Simulation summary

Within r2SCAN, wurtzite magnesium selenide (-1% biaxial strain in the (0001) plane) is found to have a lowest Γ-point phonon frequency excluding acoustic modes (imaginary reported as negative) of 58.28 cm^-1, a relative permittivity ε$_{r}$ (electronic contribution, averaged over directions) of 4.240, an orientationally averaged refractive index in the long-wavelength limit of 2.059 and a birefringence Δn (n$_{e}$ − n$_{o}$) of 0.024. In the lab, unstrained MgSe (phase not stated) shows a refractive index of 2.44 (at 589 nm). In the lab, unstrained MgSe (rock salt, Fm-3m) shows an electronic permittivity of 5.9. Within HSE06, Mo$_{3}$Ta$_{2}$W (Cmm2, no. 35) is found to have a lowest Γ-point phonon frequency excluding acoustic modes (imaginary reported as negative) of 68.86 cm^-1. Within PET-OMAD-S (machine-learned potential), RuLaNaH$_{6}$ (F$\bar{4}$3m, no. 216) is found to have a lowest Γ-point phonon frequency excluding acoustic modes (imaginary reported as negative) of 129.3 cm^-1. MgCsRbBrCl$_{3}$ (I4mm, no. 107) (+1% biaxial strain in the (001) plane) was studied in HSE06, where its lowest Γ-point phonon frequency excluding acoustic modes (imaginary reported as negative) equals 45.41 cm^-1. D022 Ni$_{3}$Ta (-1.2% biaxial strain in the (100) plane) was studied in r2SCAN, where its lowest Γ-point phonon frequency excluding acoustic modes (imaginary reported as negative) equals 170.4 cm^-1. Within r2SCAN, SrCdAg5 (I-4m2) is found to have a lowest Γ-point phonon frequency excluding acoustic modes (imaginary reported as negative) of 62.66 cm^-1. Within HSE06, Cd5PbSSe5 (R3) is found to have a lowest Γ-point phonon frequency excluding acoustic modes (imaginary reported as negative) of 29.62 cm^-1. indium antimony telluride (In$_{3}$SbTe$_{2}$) (Immm, no. 71) (at 1.5 GPa) was studied in r2SCAN, where its lowest Γ-point phonon frequency excluding acoustic modes (imaginary reported as negative) equals 49.86 cm^-1. dimanganese phosphide (Mn$_{2}$P) (I4/mcm, no. 140) (+3.6% shear strain between [001] and [110]) was studied in PET-OMAD-S (machine-learned potential), where its lowest Γ-point phonon frequency excluding acoustic modes (imaginary reported as negative) equals 193.8 cm^-1. Within BEEF-vdW, AgNiMg$_{2}$ (Fm$\bar{3}$m, no. 225) is found to have a lowest Γ-point phonon frequency excluding acoustic modes (imaginary reported as negative) of 101.0 cm^-1. B$_{2}$AsN (P$\bar{4}$m2, no. 115) (+0.5% biaxial strain in the (001) plane) was studied in GFN1-xTB (tight binding), where its lowest Γ-point phonon frequency excluding acoustic modes (imaginary reported as negative) equals 306.7 cm^-1. L12 SnPd$_{3}$ (Pm$\bar{3}$m, no. 221) (+1.5% biaxial strain in the (111) plane) was studied in SG4, where its lowest Γ-point phonon frequency excluding acoustic modes (imaginary reported as negative) equals 108.4 cm^-1. dinickel germanide (Ni$_{2}$Ge) (P6$_{3}$/mmc, no. 194) (+2% biaxial strain in the (0001) plane, other dimensions held) was studied in r2SCAN, where its lowest Γ-point phonon frequency excluding acoustic modes (imaginary reported as negative) equals 81.12 cm^-1. InGa3NAs3 (Pm) was studied in HSE06, where its lowest Γ-point phonon frequency excluding acoustic modes (imaginary reported as negative) equals 58.37 cm^-1. Ca$_{2}$SrTeO$_{6}$ (R$\bar{3}$, no. 148) was studied in HSE06, where its lowest Γ-point phonon frequency excluding acoustic modes (imaginary reported as negative) equals 142.8 cm^-1. BiMg$_{4}$SbN$_{6}$ (Cm, no. 8) was studied in r2SCAN, where its lowest Γ-point phonon frequency excluding acoustic modes (imaginary reported as negative) equals 115.8 cm^-1, its relative permittivity ε$_{r}$ (electronic contribution, averaged over directions) equals 5.764 and its orientationally averaged refractive index in the long-wavelength limit equals 2.401. Within HSE03, AlGaZn$_{2}$ (C2/m, no. 12) is found to have a lowest Γ-point phonon frequency excluding acoustic modes (imaginary reported as negative) of 65.62 cm^-1. Within rVV10, SnHfSe$_{2}$Te$_{2}$ (P$\bar{3}$m1, no. 164) (-1.2% uniaxial strain along [0001]) is found to have a lowest Γ-point phonon frequency excluding acoustic modes (imaginary reported as negative) of 23.64 cm^-1. Within PBEsol, AgNaBeSiSe$_{4}$ (I$\bar{4}$, no. 82) (-2.4% uniaxial strain along [110], other dimensions held) is found to have a lowest Γ-point phonon frequency excluding acoustic modes (imaginary reported as negative) of 31.12 cm^-1, a relative permittivity ε$_{r}$ (electronic contribution, averaged over directions) of 6.960 and an orientationally averaged refractive index in the long-wavelength limit of 2.638. IrRuMoO$_{6}$ (P3m1, no. 156) (+0.5% biaxial strain in the (0001) plane) was studied in PBEsol, where its lowest Γ-point phonon frequency excluding acoustic modes (imaginary reported as negative) equals 146.4 cm^-1. CaTe$_{2}$ (I4/mcm, no. 140) was studied in PET-OMAD-S (machine-learned potential), where its lowest Γ-point phonon frequency excluding acoustic modes (imaginary reported as negative) equals 29.64 cm^-1. W$_{2}$TaB$_{6}$ (R$\bar{3}$m, no. 166) was studied in HSE06, where its lowest Γ-point phonon frequency excluding acoustic modes (imaginary reported as negative) equals 102.2 cm^-1. Within HSE06, Co$_{3}$ZrB (Pm$\bar{3}$m, no. 221) is found to have a lowest Γ-point phonon frequency excluding acoustic modes (imaginary reported as negative) of 152.5 cm^-1. Pd$_{5}$Mg (P$\bar{6}$2m, no. 189) was studied in SevenNet-0 (machine-learned potential), where its lowest Γ-point phonon frequency excluding acoustic modes (imaginary reported as negative) equals 69.96 cm^-1.